Simulation summary

WN2 (Fd-3m) by DFT-r2SCAN -> average LO phonon energy 133 meV
Ag2CdSiTe3S (Cm) by r2SCAN+rVV10 and r2SCAN -> average LO phonon energy 21 meV
K2Pd3Se4 (Fddd) by r2SCAN+rVV10 and r2SCAN -> average LO phonon energy 14 meV
C5H4O4 (Cmcm) by r2SCAN+rVV10 and r2SCAN -> average LO phonon energy 33 meV
ordered AlSb0.125As0.875 (F-43m) by DFT-r2SCAN -> average LO phonon energy 48 meV
Ho3CuGeS7 (P63) by DFT-r2SCAN -> average LO phonon energy 31 meV
LaAgTeSe (P21/c) by r2SCAN+rVV10 and r2SCAN -> average LO phonon energy 19 meV
trigonal Se (P3121) by r2SCAN+rVV10 and r2SCAN -> average LO phonon energy 17 meV
As2Te2Se (R-3m) by r2SCAN+rVV10 and r2SCAN -> average LO phonon energy 19 meV
ordered BaSe0.75S0.25 (R-3m) by r2SCAN+rVV10 and r2SCAN -> average LO phonon energy 24 meV
tetragonal Na3PS4 (P-421c) by DFT-r2SCAN -> average LO phonon energy 27 meV
LaAlTe2 (Pm) by r2SCAN+rVV10 and r2SCAN -> average LO phonon energy 21 meV
wurtzite GaSb by r2SCAN+rVV10 and r2SCAN -> average LO phonon energy 29 meV
ordered W0.25Mo0.75Te0.5Se1.5 (P3m1) by r2SCAN+rVV10 and r2SCAN -> average LO phonon energy 32 meV
2H-GaS by r2SCAN+rVV10 and r2SCAN -> average LO phonon energy 43 meV
CuBe2GaTe4 (I-42m) by r2SCAN+rVV10 and r2SCAN -> average LO phonon energy 37 meV
ordered Sr0.5Ca0.5GeN2 (I-4) by DFT-r2SCAN -> average LO phonon energy 61 meV